Calculated properties

rock-salt YBi (space group Fm-3m) by PBEsol → volume of the unit cell 242.6 Å³, number of formula units Z 4
triclinic WCr7Cs24O28 (space group P1, No. 1) by HSE06 → volume of the unit cell (60 atoms) 1483 Å³
cubic AlRhRuSi (space group F-43m, No. 216) by r2SCAN → volume of the unit cell (Z = 4) 203.4 Å³
B27 titanium monosilicide by revPBE+D3 → volume of the unit cell (8 atoms) 111.7 Å³
cubic PbCaLi2F6 (space group Fm-3m, No. 225) by HSE06 → volume of the unit cell 443.2 Å³, number of formula units Z 4
orthorhombic Fe3MnO5 (space group Cmcm, No. 63) by r²SCAN+U → volume of the unit cell 368.6 Å³, number of formula units Z 4, volume per atom 10.24 Å³
Hf2V2GeSi (space group P4mm) by PBEsol → volume of the unit cell 94.81 Å³, number of formula units Z 1, volume per atom 15.80 Å³
tetragonal Pt2TaMg (space group P4/mmm, No. 123) by r2SCAN → volume of the unit cell 63.36 Å³, number of atoms in the cell 4, volume per atom 15.84 Å³
tetragonal Cu2NdSi2 (space group I4/mmm, No. 139) by r2SCAN → volume of the unit cell 163.7 Å³, number of atoms in the cell 10
Ca2Pd3 (space group Cmce) by r2SCAN → volume of the unit cell (20 atoms) 422.2 Å³
lawrencite (ferrous chloride) (space group R-3m, No. 166) by PBEsol → volume of the unit cell (hexagonal axes) 189.9 Å³, number of atoms in the cell 9
TaNb3Sn2 (space group Amm2) by SCAN+rVV10 → volume of the unit cell 225.5 Å³, number of formula units Z 2
ZrMoS4 (space group Pmmn) by PBE+D3(BJ) → volume of the unit cell 228.5 Å³, number of formula units Z 2
monoclinic barium tungstate (BaWO4) (space group P2_1/m, No. 11) by LDA → volume of the unit cell 165.5 Å³, number of formula units Z 2
brookite TiO2 (space group Pbca) by Buckingham (force field) → volume of the unit cell (24 atoms) 253.6 Å³, volume per atom 10.56 Å³
Sc3O2F5 (space group Pnma) by r2SCAN → volume of the unit cell 428.0 Å³, number of formula units Z 4
YSc2AlN4 (space group Pmmm) by PET-OMAD-S (machine-learned potential) → volume of the unit cell (8 atoms) 90.34 Å³
cubic MoTiSr2O6 (space group Fm-3m, No. 225) by r2SCAN → volume of the unit cell (40 atoms) 489.1 Å³, volume per atom 12.23 Å³
ScAlN2 (space group Pna21) by PBE → volume of the unit cell 197.8 Å³, number of formula units Z 4
ullmannite nickel antimony sulfide by PBE → volume of the unit cell 211.4 Å³, number of atoms in the cell 12
orthorhombic AlMnTi (space group Amm2, No. 38) by PBE → volume of the unit cell 342.0 Å³, number of atoms in the cell 24
monoclinic PtHfSe4 (space group P2/m, No. 10) by rev-vdW-DF2 → volume of the unit cell 139.0 Å³, number of atoms in the cell 6
orthorhombic Sn2MgO3 (space group Cmcm, No. 63) by r²SCAN+rVV10 → volume of the unit cell 382.6 Å³, number of formula units Z 4
orthorhombic ordered CdSn0.5Ge0.5As2 (space group Fmm2, No. 42) by PET-OMat-S (machine-learned potential) → volume of the unit cell 896.9 Å³, number of atoms in the cell 32, volume per atom 28.03 Å³
monoclinic Sn3In2Ag2Au3 (space group Pm, No. 6) by r2SCAN → volume of the unit cell 226.8 Å³, number of formula units Z 1
tetragonal ZrAsP (space group P4/nmm, No. 129) by LDA → volume of the unit cell (Z = 2) 104.4 Å³
In6GaAlN8 (space group Pm) by PET-MAD-S 1.6 (machine-learned potential) → volume of the unit cell 229.9 Å³, number of formula units Z 1
trigonal In4N3As (space group P3m1, No. 156) by PBEsol → volume of the unit cell 144.6 Å³, number of formula units Z 1
triclinic Po3SeS5 (space group P1, No. 1) by r²SCAN+D3(BJ) → volume of the unit cell (Z = 1) 247.1 Å³
tetragonal Sn2SeTe (space group P4/mmm, No. 123) by MACE-MPA-0 (machine-learned potential) → volume of the unit cell 121.0 Å³, number of formula units Z 1
monoclinic phosphorus trioxide (P2O3) (space group P2_1, No. 4) by r²SCAN+rVV10 → volume of the unit cell (Z = 10) 728.5 Å³
trigonal Mg5NdAs4 (space group P-3m1, No. 164) by r2SCAN → volume of the unit cell (10 atoms) 221.9 Å³